Computed values

CaMgGe in Pnma, (001) surface, 16.6 Å film / HSE06 hybrid DFT / average nearest-neighbor distance ⟨dNN⟩ 2.819 Å / film thickness t from the outermost nuclear positions 15.46 Å / shortest nearest-neighbor distance 2.663 Å
AlB2-type Si2U, biaxially strained by +1% in the (10-10) plane / r2SCAN meta-GGA (remark: without LO-TO splitting) / top zone-centre optical mode 467 cm-1
AlInN3Sc in No. 156 / WC (remark: doubtful: it includes the strain energy of another functional's geometry) / formation enthalpy -0.97 eV atom⁻¹
Sr3ZnNiO6 in R-3c / r2SCAN+U / average atomic basin volume of strontium from Bader analysis 15.6 Å3 / average atomic basin volume of zinc from Bader analysis 10.3 Å3 / average atomic basin volume of nickel from Bader analysis 6.7 Å3 / average atomic basin volume of oxygen from Bader analysis 12.8 Å3
FeMnO12P4 in No. 15 / r2SCAN+U / average self-force constant of Mn 138 N/m / average self-force constant of Fe 171 N/m / average self-force constant of P 1034 N/m / average self-force constant of O 391 N/m
CdCl2-type NiI2 in R-3m, at 600 K / r2SCAN+U+rVV10 / phonon frequency below which 50% of the heat is carried 54 cm-1 / phonon frequency below which 90% of the heat is carried 91 cm-1
Sc3Ag4Si4 in Immm / r2SCAN meta-GGA / L* value 75 / a* value 1 / CIELAB b* (+ yellow, − blue) 4 / C*ab 4
CaSn3 in No. 99 / r2SCAN meta-GGA / orbital-resolved DOS at EF for Ca 3d (eV⁻¹ per Ca atom) 0.17 / orbital-resolved DOS at EF for Sn 5s (eV⁻¹ per Sn atom) 0.019 / orbital-resolved DOS at EF for Sn 5p (eV⁻¹ per Sn atom) 0.20
O3PbTi in No. 12 / r2SCAN+rVV10 / hole effective mass along the b axis 1.5 mₑ / hole mass mh at 11 degrees from [10−1] 3.2 mₑ / hole mass mh at 9 degrees from [101] 13 mₑ
C17H15BrO2 in No. 4 / r2SCAN+rVV10 shifted to the HSE06 gap / index of refraction at 589 nm approximately perpendicular to the bc-plane 1.70 / refractive index at 589 nm for light polarized along b 1.85 / 589 nm refractive index for polarization 8° off the c-axis 2.69
Sr2MgIn7 in P-4m2, Sn substituting for In (site 2 of 5), 1 in 28 / GGA-PBEsol / DOS within ~0.4 eV of EF 0.320 states/eV per atom
MgSb2Se4 in No. 12, electrons / HSE06 + spin-orbit coupling / absolute Seebeck coefficient S(T = 600 K) at doping level N = 1e+18 cm⁻³ -451 μV/K / absolute Seebeck coefficient S(T = 600 K) at doping level N = 1e+19 cm⁻³ -260 μV/K / absolute Seebeck coefficient S(T = 600 K) at doping level N = 1e+20 cm⁻³ -118 μV/K
Si(001)/MoSi2(110) heterointerface with Se atoms occupying Si sites, 0.56×10¹⁴/cm² / r2SCAN meta-GGA (remark: the reference site may not be converged; an idealized interface; this method failed its lab check) / dopant segregation energy (interface minus Si bulk) -2.29 eV / segregation energy E_seg from the MoSi2 interior -2.84 eV
As4CdGe2Mg in No. 82, holes / r2SCAN + spin-orbit coupling (remark: The undoped crystal's own electrons and holes change the coefficient by 10 μV/K or more up to 10¹⁸ per cm³ at 900 K, and the second set's often at heavier doping and lower temperature too. Those values hang on the gap, and on giving electrons and holes the same relaxation time. r2SCAN usually makes a gap too narrow. HSE06 gives these bands a gap of 1.10 eV) / peak thermoelectric power factor per relaxation time at room temperature for a thermopower magnitude of 100 μV/K or more 7.8 ×10¹⁰ W/(m K² s) / peak thermoelectric power factor per relaxation time at 600 K for a thermopower magnitude of 100 μV/K or more 29 ×10¹⁰ W/(m K² s)
Li7Nb8O24 in No. 1 / r2SCAN shifted to the HSE06 gap / calculated absorption onset relative to the band gap 0.06 eV / E_onset (direct absorption, α = 10/μm) 5.37 eV / optical absorption coefficient for vertical transitions at a wavelength of 589 nm 0.00 per μm / ideal solar cell efficiency η (thickness L = 0.5 μm, direct absorption) 14.1 %
β-Ga1.75Al0.25O3–β-Ga0.75Al1.25O3 heterointerface, strained to β-Al0.5Ga1.5O3 (001) / a dielectric-dependent hybrid + spin-orbit coupling (remark: this method failed a lab check: barrier for holes) / valence band lineup (β-Ga1.75Al0.25O3 measured from β-Ga0.75Al1.25O3) 0.186 eV